First-principles data

| compound | symmetry | case | theory | remark | result |
|---|---|---|---|---|---|
| M-LiTa$_3$O$_8$ | - | N$_{O}$, Wyckoff site 8f, x = 0.12, y = 0.2, z = 0.6 | r²SCAN with HSE06 band edges | - | ZPL energy for electron capture by the 0 charge state 3.07 eV; Franck–Condon relaxation energy on electron trapping by the 0 charge state 1.26 eV; ⟨ħω⟩ (e⁻ capture, initial q = 0) 61 meV; HR factor S, lower limit (e⁻ capture, charge state 0) 20.6; classical barrier height E$_b$ for radiationless electron capture at defect charge 0 0.65 eV; luminescence band maximum for radiative capture of an electron by the defect with charge 0 1.81 eV |
| bismite (Bi$_2$O$_3$) | - | C$_{O}$, Wyckoff 4e, x = 0.28, y = 0.2, z = 0.21 | r²SCAN with HSE06 band edges | further charges may be stable | ZPL energy for electron capture by the -1 charge state 1.69 eV; Franck–Condon relaxation energy on electron trapping by the -1 charge state 0.69 eV; ⟨ħω⟩ (e⁻ capture, initial q = -1) 38 meV; HR factor S, lower limit (e⁻ capture, charge state -1) 18.0; classical barrier height E$_b$ for radiationless electron capture at defect charge -1 0.36 eV; luminescence band maximum for radiative capture of an electron by the defect with charge -1 1.00 eV |
| paratellurite (TeO$_2$) | - | V$_{O}$ | r²SCAN with HSE06 band edges | further charges may be stable | ZPL energy for electron capture by the +2 charge state 2.20 eV; Franck–Condon relaxation energy on electron trapping by the +2 charge state 1.46 eV; ⟨ħω⟩ (e⁻ capture, initial q = +2) 29 meV; HR factor S, lower limit (e⁻ capture, charge state +2) 51.2; classical barrier height E$_b$ for radiationless electron capture at defect charge +2 0.09 eV; luminescence band maximum for radiative capture of an electron by the defect with charge +2 0.73 eV |
| BiBO$_3$ | P2$_1$/c | Si$_{B}$ | r²SCAN with HSE06 band edges | - | zero-phonon line energy E$_{ZPL}$ for capture of a hole by the defect with charge 0 3.26 eV; reorganisation energy λ for hole capture by a centre of charge 0 1.49 eV; mean energy of the phonons coupled to hole capture by a centre of charge 0 48 meV; lower bound on the Huang–Rhys factor S for hole capture in charge state 0 31.1; classical hole capture barrier (q = 0) 0.53 eV; PL peak position for radiative hole capture by the 0 charge state 1.77 eV |
| SiS$_2$ | P2$_1$/c | Ti$_{Si}$ | r²SCAN+rVV10 with HSE06 band edges | - | zero-phonon line energy E$_{ZPL}$ for capture of a hole by the defect with charge -1 3.02 eV; reorganisation energy λ for hole capture by a centre of charge -1 0.34 eV; mean energy of the phonons coupled to hole capture by a centre of charge -1 49 meV; lower bound on the Huang–Rhys factor S for hole capture in charge state -1 7.1; classical hole capture barrier (q = -1) 5.19 eV; PL peak position for radiative hole capture by the -1 charge state 2.67 eV |
| La$_2$Pd$_2$O$_5$ | P4$_2$/m | C$_{O}$, Wyckoff position 8k (0.2, 0.59, 0.24) | r²SCAN with HSE06 band edges | - | ZPL energy for electron capture by the +2 charge state 1.68 eV; Franck–Condon relaxation energy on electron trapping by the +2 charge state 0.35 eV; ⟨ħω⟩ (e⁻ capture, initial q = +2) 44 meV; HR factor S, lower limit (e⁻ capture, charge state +2) 8.0; classical barrier height E$_b$ for radiationless electron capture at defect charge +2 1.26 eV; luminescence band maximum for radiative capture of an electron by the defect with charge +2 1.33 eV |
| NbSe$_2$Cl$_2$ | P$\bar{1}$ | V$_{Cl}$, 2i position, fractional coordinates 0.42, 0.85, 0.22 | r²SCAN+rVV10 with HSE06 band edges | - | ZPL energy for electron capture by the +1 charge state 0.98 eV; Franck–Condon relaxation energy on electron trapping by the +1 charge state 0.16 eV; ⟨ħω⟩ (e⁻ capture, initial q = +1) 30 meV; HR factor S, lower limit (e⁻ capture, charge state +1) 5.3; classical barrier height E$_b$ for radiationless electron capture at defect charge +1 1.09 eV; luminescence band maximum for radiative capture of an electron by the defect with charge +1 0.83 eV |
| ZnInGaO$_4$ | R3m | Mn$_{Zn}$ | r²SCAN with HSE06 band edges | - | ZPL energy for electron capture by the +2 charge state 1.77 eV; Franck–Condon relaxation energy on electron trapping by the +2 charge state 1.05 eV; ⟨ħω⟩ (e⁻ capture, initial q = +2) 67 meV; HR factor S, lower limit (e⁻ capture, charge state +2) 15.6 |
| Sr$_3$ZnPtO$_6$ | R$\bar{3}$c | V$_{Sr}$ | r²SCAN with HSE06 band edges | further charges may be stable | ZPL energy for electron capture by the -1 charge state 3.38 eV; Franck–Condon relaxation energy on electron trapping by the -1 charge state 0.72 eV; ⟨ħω⟩ (e⁻ capture, initial q = -1) 63 meV; HR factor S, lower limit (e⁻ capture, charge state -1) 11.4; classical barrier height E$_b$ for radiationless electron capture at defect charge -1 2.48 eV; luminescence band maximum for radiative capture of an electron by the defect with charge -1 2.66 eV |
| ordered BaHf$_{0.5}$Ti$_{0.5}$O$_3$ | P4mm | Al$_{Hf}$ | r²SCAN with HSE06 band edges | - | ZPL energy for electron capture by the 0 charge state 3.37 eV; Franck–Condon relaxation energy on electron trapping by the 0 charge state 1.16 eV; ⟨ħω⟩ (e⁻ capture, initial q = 0) 52 meV; HR factor S, lower limit (e⁻ capture, charge state 0) 22.2; classical barrier height E$_b$ for radiationless electron capture at defect charge 0 1.05 eV; luminescence band maximum for radiative capture of an electron by the defect with charge 0 2.21 eV |
| Sr$_2$Sb$_2$O$_2$Se$_3$ | C2/m | F$_{O}$ | r²SCAN with HSE06 band edges | By its imaginary polar vibration the perfect crystal would distort at 0 K, and these numbers are for the undistorted form | zero-phonon line energy E$_{ZPL}$ for capture of a hole by the defect with charge 0 0.81 eV; reorganisation energy λ for hole capture by a centre of charge 0 0.78 eV; mean energy of the phonons coupled to hole capture by a centre of charge 0 13 meV; lower bound on the Huang–Rhys factor S for hole capture in charge state 0 59.0; classical hole capture barrier (q = 0) 0.00 eV |
| Be2TeSe | I-42d | Se vacancy | r²SCAN with HSE06 band edges | - | ZPL energy for electron capture by the +1 charge state 1.52 eV; Franck–Condon relaxation energy on electron trapping by the +1 charge state 0.62 eV; ⟨ħω⟩ (e⁻ capture, initial q = +1) 28 meV; HR factor S, lower limit (e⁻ capture, charge state +1) 22.3; classical barrier height E$_b$ for radiationless electron capture at defect charge +1 0.33 eV; luminescence band maximum for radiative capture of an electron by the defect with charge +1 0.90 eV |
| TlAlGeS$_3$ | P2$_1$/m | As$_{Ge}$ | r²SCAN with HSE06 band edges | - | zero-phonon line energy E$_{ZPL}$ for capture of a hole by the defect with charge 0 0.86 eV; reorganisation energy λ for hole capture by a centre of charge 0 0.58 eV; mean energy of the phonons coupled to hole capture by a centre of charge 0 22 meV; lower bound on the Huang–Rhys factor S for hole capture in charge state 0 26.1; classical hole capture barrier (q = 0) 0.04 eV |
| Ba5Pt2O9 | P321 | N on O's site, site 3f at 0.15 0 0.5 | r²SCAN with HSE06 band edges | - | ZPL energy for electron capture by the 0 charge state 1.90 eV; Franck–Condon relaxation energy on electron trapping by the 0 charge state 0.63 eV; ⟨ħω⟩ (e⁻ capture, initial q = 0) 52 meV; HR factor S, lower limit (e⁻ capture, charge state 0) 12.0; classical barrier height E$_b$ for radiationless electron capture at defect charge 0 0.65 eV; luminescence band maximum for radiative capture of an electron by the defect with charge 0 1.27 eV |
| Cd$_3$SiO$_5$ | P4/nmm | N$_{O}$, 8i position, fractional coordinates 0.25, 0.56, 0.3 | r²SCAN with HSE06 band edges | - | zero-phonon line energy E$_{ZPL}$ for capture of a hole by the defect with charge -1 1.57 eV |
| trigonal Se | P3$_1$21 | Cl$_{Se}$ | r²SCAN+rVV10 with HSE06 band edges | - | zero-phonon line energy E$_{ZPL}$ for capture of a hole by the defect with charge -1 0.85 eV |
| δ-GeS$_2$ | - | Sb$_{Ge}$ | r²SCAN+rVV10 with HSE06 band edges | - | zero-phonon line energy E$_{ZPL}$ for capture of a hole by the defect with charge 0 1.71 eV; reorganisation energy λ for hole capture by a centre of charge 0 0.78 eV; mean energy of the phonons coupled to hole capture by a centre of charge 0 25 meV; lower bound on the Huang–Rhys factor S for hole capture in charge state 0 30.6; classical hole capture barrier (q = 0) 0.28 eV; PL peak position for radiative hole capture by the 0 charge state 0.93 eV |
| Al$_2$CS | P$\bar{4}$m2 | Fe$_{Al}$ | r²SCAN with HSE06 band edges | - | zero-phonon line energy E$_{ZPL}$ for capture of a hole by the defect with charge 0 0.79 eV; reorganisation energy λ for hole capture by a centre of charge 0 0.28 eV; mean energy of the phonons coupled to hole capture by a centre of charge 0 56 meV; lower bound on the Huang–Rhys factor S for hole capture in charge state 0 4.9; classical hole capture barrier (q = 0) 0.24 eV; PL peak position for radiative hole capture by the 0 charge state 0.52 eV |
| AgInGeTe$_4$ | I$\bar{4}$ | Cr$_{In}$ | r²SCAN+rVV10 with HSE06 band edges | - | zero-phonon line energy E$_{ZPL}$ for capture of a hole by the defect with charge -1 0.70 eV; reorganisation energy λ for hole capture by a centre of charge -1 0.11 eV; mean energy of the phonons coupled to hole capture by a centre of charge -1 14 meV; lower bound on the Huang–Rhys factor S for hole capture in charge state -1 7.7; classical hole capture barrier (q = -1) 0.81 eV; PL peak position for radiative hole capture by the -1 charge state 0.59 eV |
| B-Ta2O5 | C2/c | interstitial As | r²SCAN with HSE06 band edges | further charges may be stable | zero-phonon line energy E$_{ZPL}$ for capture of a hole by the defect with charge -1 3.48 eV; reorganisation energy λ for hole capture by a centre of charge -1 0.80 eV; mean energy of the phonons coupled to hole capture by a centre of charge -1 61 meV; lower bound on the Huang–Rhys factor S for hole capture in charge state -1 13.0; classical hole capture barrier (q = -1) 2.25 eV; PL peak position for radiative hole capture by the -1 charge state 2.68 eV |
| BeCdSn$_2$As$_4$ | I$\bar{4}$ | V$_{Cd}$ | r²SCAN+rVV10 with HSE06 band edges | further charges may be stable | ZPL energy for electron capture by the 0 charge state 0.54 eV; Franck–Condon relaxation energy on electron trapping by the 0 charge state 1.04 eV |
| SrMg$_3$SiN$_4$ | I4$_1$/a | Li$_{Mg}$, Wyckoff site 16f, x = 0.02, y = 0.41, z = 0.56 | r²SCAN with HSE06 band edges | further charges may be stable | ZPL energy for electron capture by the 0 charge state 3.09 eV; Franck–Condon relaxation energy on electron trapping by the 0 charge state 0.63 eV; ⟨ħω⟩ (e⁻ capture, initial q = 0) 68 meV; HR factor S, lower limit (e⁻ capture, charge state 0) 9.2; classical barrier height E$_b$ for radiationless electron capture at defect charge 0 2.43 eV; luminescence band maximum for radiative capture of an electron by the defect with charge 0 2.46 eV |
| orthorhombic Cu3PSe2S2 | #31 | Er incorporated on the Cu sublattice, 2a (0, 0.17, 0) | r²SCAN with HSE06 band edges | further charges may be stable | ZPL energy for electron capture by the +1 charge state 0.79 eV; Franck–Condon relaxation energy on electron trapping by the +1 charge state 0.26 eV; ⟨ħω⟩ (e⁻ capture, initial q = +1) 21 meV; HR factor S, lower limit (e⁻ capture, charge state +1) 11.9; classical barrier height E$_b$ for radiationless electron capture at defect charge +1 0.28 eV; luminescence band maximum for radiative capture of an electron by the defect with charge +1 0.53 eV |
| BaHfN$_2$ | P4/nmm | N$_{i}$ | r²SCAN with HSE06 band edges | further charges may be stable | ZPL energy for electron capture by the +1 charge state 1.18 eV; Franck–Condon relaxation energy on electron trapping by the +1 charge state 0.55 eV; ⟨ħω⟩ (e⁻ capture, initial q = +1) 89 meV; luminescence band maximum for radiative capture of an electron by the defect with charge +1 0.63 eV; emission linewidth at 300 K for electron capture by the +1 charge state 0.54 eV |
| alpha-V$_2$O$_5$ | Pmmn | C$_{O}$, at (0.25, 0.25, 1.01), Wyckoff 2a | r²SCAN+rVV10 with HSE06 band edges | further charges may be stable | zero-phonon line energy E$_{ZPL}$ for capture of a hole by the defect with charge +3 1.68 eV; reorganisation energy λ for hole capture by a centre of charge +3 0.63 eV; mean energy of the phonons coupled to hole capture by a centre of charge +3 93 meV; lower bound on the Huang–Rhys factor S for hole capture in charge state +3 6.8; PL peak position for radiative hole capture by the +3 charge state 1.04 eV |
| CaZnOS | P6$_3$mc | V$_{Ca}$ | r²SCAN with HSE06 band edges | - | ZPL energy for electron capture by the -1 charge state 2.73 eV; Franck–Condon relaxation energy on electron trapping by the -1 charge state 0.71 eV; ⟨ħω⟩ (e⁻ capture, initial q = -1) 37 meV; HR factor S, lower limit (e⁻ capture, charge state -1) 19.2; classical barrier height E$_b$ for radiationless electron capture at defect charge -1 1.43 eV; luminescence band maximum for radiative capture of an electron by the defect with charge -1 2.01 eV |
| orthorhombic Sb$_2$S$_3$ | - | V$_{Sb}$, Wyckoff 4c, x = 0.03, y = 0.25, z = 0.17 | r²SCAN+rVV10 with HSE06 band edges | - | ZPL energy for electron capture by the +2 charge state 1.56 eV; Franck–Condon relaxation energy on electron trapping by the +2 charge state 0.30 eV; ⟨ħω⟩ (e⁻ capture, initial q = +2) 29 meV; HR factor S, lower limit (e⁻ capture, charge state +2) 10.4; classical barrier height E$_b$ for radiationless electron capture at defect charge +2 1.30 eV; luminescence band maximum for radiative capture of an electron by the defect with charge +2 1.26 eV |
| CaGa$_2$Se$_4$ | I422 | Se$_{i}$ | r²SCAN+rVV10 with HSE06 band edges | - | ZPL energy for electron capture by the +2 charge state 1.34 eV; Franck–Condon relaxation energy on electron trapping by the +2 charge state 0.86 eV; ⟨ħω⟩ (e⁻ capture, initial q = +2) 12 meV; HR factor S, lower limit (e⁻ capture, charge state +2) 74.4; classical barrier height E$_b$ for radiationless electron capture at defect charge +2 0.07 eV |
| YAG (Y$_3$Al$_5$O$_{12}$) | Ia$\bar{3}$d | Mo$_{Y}$ | DD-RSH-CAM | - | zero-phonon line energy E$_{ZPL}$ for capture of a hole by the defect with charge 0 5.05 eV; mean energy of the phonons coupled to hole capture by a centre of charge 0 76 meV |
| La2SiO4Se | Pbcm | N on O's site, site 8e at 0.45 0.23 0.62 | r²SCAN with HSE06 band edges | - | ZPL energy for electron capture by the 0 charge state 3.13 eV; Franck–Condon relaxation energy on electron trapping by the 0 charge state 0.98 eV; ⟨ħω⟩ (e⁻ capture, initial q = 0) 25 meV; HR factor S, lower limit (e⁻ capture, charge state 0) 38.6; classical barrier height E$_b$ for radiationless electron capture at defect charge 0 1.18 eV; luminescence band maximum for radiative capture of an electron by the defect with charge 0 2.15 eV |
| YGG (Y$_3$Ga$_5$O$_{12}$) | - | Mg$_{Ga}$, at (0, 0, 0), Wyckoff 16a | r²SCAN with HSE06 band edges | further charges may be stable | ZPL energy for electron capture by the 0 charge state 4.23 eV; Franck–Condon relaxation energy on electron trapping by the 0 charge state 1.15 eV; ⟨ħω⟩ (e⁻ capture, initial q = 0) 53 meV; HR factor S, lower limit (e⁻ capture, charge state 0) 21.6; classical barrier height E$_b$ for radiationless electron capture at defect charge 0 2.06 eV; luminescence band maximum for radiative capture of an electron by the defect with charge 0 3.08 eV |
| Mg$_3$SeS$_2$ | Immm | vanadium atom occupying a Mg lattice site, 4i position, fractional coordinates 0, 0, 0.33 | r²SCAN with HSE06 band edges | - | ZPL energy for electron capture by the +1 charge state 2.11 eV; Franck–Condon relaxation energy on electron trapping by the +1 charge state 0.47 eV; ⟨ħω⟩ (e⁻ capture, initial q = +1) 36 meV; HR factor S, lower limit (e⁻ capture, charge state +1) 12.9; classical barrier height E$_b$ for radiationless electron capture at defect charge +1 1.42 eV; luminescence band maximum for radiative capture of an electron by the defect with charge +1 1.64 eV |